Computed values

Formula; Case; Theory; Remark; Trap level Et − Ev (6+/2+) [eV]
hafnon (hafnium(IV) silicate); defect pair of a H interstitial defect and a substitutional N impurity at the O site; PBE0; "N_O–H_i(+6) may not be converged; the host may rearrange around N_O–H_i(+6)"; 0.99